{"compound": "HfW2O8", "space_group": "P-3m1", "system": "-2% biaxial strain in the (0001) plane", "method": "HSE06+D3(BJ)", "calculated E_gap [eV]": 5.06}
{"compound": "Ga2AlP3", "space_group": "Cm", "system": "-1% biaxial strain in the (010) plane", "method": "PBE0@PBE", "calculated E_gap [eV]": 2.75}
{"compound": "trigonal Sc2MnNi2Sn", "space_group": "P-3m1", "system": "fixed Sc2MnRu2Sn cell", "method": "PBEsol", "calculated E_gap [eV]": 0.00}
{"compound": "rhombohedral Sc4RuIr2", "space_group": "R-3m", "method": "r2SCAN", "calculated E_gap [eV]": 0.00}
{"compound": "tetragonal Hg2SiTe4", "space_group": "I-42m", "method": "DSH", "calculated E_gap [eV]": 1.53}
{"compound": "ZnTi3N2", "space_group": "P63/mmc", "method": "HSE06", "calculated E_gap [eV]": 0.00}
{"compound": "rhombohedral TlInO4H2", "space_group": "R-3m", "method": "HSE06", "calculated E_gap [eV]": 2.43}
{"compound": "monoclinic Na3Sr2TcO6", "space_group": "C2/m", "method": "HSE06", "calculated E_gap [eV]": 1.90}